We ran r2SCAN+U on CdMn2SnO6 (space group R3) and found that its valence band effective density of states Nv at 300 K is 7.6e+19 cm^-3, its energy separation to the next valence band of the same spin is 0.22 eV and its energy offset to the valence-band maximum of the other spin channel is 1.53 eV.
When the (11-20) facet of BeZnS2 (space group Cm) (5.4 Å thin film) is calculated with HSEsol, the surface IP is 7.0 eV.
We ran r2SCAN+U on Mg2InMoO6 (space group P1) (at a temperature of 300 K) and found that its phonon thermal conductivity (κph) is 6.6 W m⁻¹ K⁻¹, its lattice thermal conductivity κ_pure of isotopically pure material is 6.6 W m⁻¹ K⁻¹, its lattice contribution to the thermal conductivity with 100 nm grains is 4.1 W m⁻¹ K⁻¹, its phonon thermal diffusivity Dph is 2.3 mm²/s, its isochoric heat capacity per unit volume is 2.83 MJ/(m³ K) and its Cv-weighted anharmonic phonon linewidth as % of frequency is 2.0.
We ran r2SCAN + spin-orbit coupling on Pd5Au (space group C2/m) and found that its magnetocrystalline anisotropy K is 0.12 MJ/m³ and its spin contribution to the magnetization is 0.22 T.
When the rutile CoF2(100)/orthorhombic AlTaO4(010) interface is calculated with r2SCAN+rVV10 with HSE06 band edges, the VBM of CoF2 relative to AlTaO4 is 0.198 eV and the CBM of CoF2 relative to AlTaO4 is 0.183 eV.
When a film of cubic ZrMo2(111) on trigonal La2O3(0001) is calculated with r2SCAN+rVV10 with HSE06 band edges (remark: this method failed a lab check: a barrier's change between two metals on one substrate), the Ec − EF at the interface is 1.40 eV and the EF − Ev at the interface is 3.87 eV.
When Cu2ScSb2O4Se2 (space group I4/mmm) is calculated with r2SCAN+rVV10, the density of states at the Fermi level is 0.17 per eV per atom.
When Rb4Fe2O5 (space group C2/c) is calculated with r2SCAN+U, the density-of-states mass of conduction electrons is 0.76 m_0, the effective density of states in the conduction band at 300 K is 1.7e+19 cm^-3, the spacing of the two lowest conduction bands in the spin channel of the CBM is 0.25 eV, the hole effective mass mp* is 18 m_0, the mh* (DOS) is 13 m_0 and the valence band effective density of states Nv at 300 K is 1.2e+21 cm^-3.
When Bi3ScO6 (space group P21/c) is calculated with r²SCAN, the 11 component of the elastic stiffness tensor in Voigt notation is 203 GPa, the 12 component of the elastic stiffness tensor in Voigt notation is 93.1 GPa, the 13 component of the elastic stiffness tensor in Voigt notation is 96.2 GPa, the 22 component of the elastic stiffness tensor in Voigt notation is 215 GPa, the 23 component of the elastic stiffness tensor in Voigt notation is 85.4 GPa and the 33 component of the elastic stiffness tensor in Voigt notation is 184 GPa.
When ErPdTl (space group P-62m) is calculated with r²SCAN, the density of states at the Fermi level is 0.72 per eV per atom.
When Ca2ScPt3Si4 (space group P-4m2) is calculated with r²SCAN, the volume is 18 Å3/atom.
We ran r2SCAN with the coupling to phonons on Zr4CN3 (space group R-3m) and found that its r2SCAN Sommerfeld coefficient is 9.15 mJ/(mol K²).
When YMgAl4 (space group P-3m1) is calculated with r²SCAN, the Y 4d partial density of states at the Fermi level per eV per Y atom is 0.77 and the Al 3p partial density of states at the Fermi level per eV per Al atom is 0.24.
We ran r²SCAN on BaGaGeH (space group P3m1) and found that its spontaneous polarisation is 37.6 μC/cm2, its barrier height for polarisation switching, upper bound is 88.2 meV per atom, its upper limit on the depth of the polar energy well is 88.2 meV per atom, its upper bound on the ideal switching field is 26.9 MV/cm and its excess energy of the non-polar reference phase over the polar crystal is 88.2 meV per atom.
We ran r²SCAN on Ca2Pt6GaB (space group R-3m) and found that its Pt 5d PDOS per atom integrated over occupied states is 9.1, its centre of gravity of the occupied Pt 5d states with respect to the Fermi energy is -3.11 eV, its Ga 4s PDOS per atom integrated over occupied states is 1.3, its centre of gravity of the occupied Ga 4s states with respect to the Fermi energy is -7.31 eV, its Ga 4p PDOS per atom integrated over occupied states is 2.5 and its centre of gravity of the occupied Ga 4p states with respect to the Fermi energy is -3.60 eV.
When BaLaAs2S6 (space group P21/c) is calculated with r2SCAN+rVV10, the ratio of bulk modulus to shear modulus is 1.80, the longitudinal elastic wave velocity (vl) is 3.81 km/s, the shear wave velocity is 2.15 km/s, the average sound velocity is 2.39 km/s, the Debye characteristic temperature is 245 K and the theoretical minimum κL is 0.53 W m⁻¹ K⁻¹.